First-principles data

[r²SCAN+rVV10] Sr4PaN4 [C2/m]: net moment per formula unit = 0.00 μB
[DFT (r2SCAN)] hexagonal Zr3TeSe2 [P-6m2]: net magnetic moment = 0.00 μB per formula unit
[r²SCANh] SrAgSF [P4/nmm]: net magnetic moment = 0.00 μB/formula unit
[hybrid DFT (HSE06)] copper molybdate-III [P-1] (remark: not the ground state; doubtful: two programs disagree under PBEsol): magnetic moment = 1.00 μB/formula unit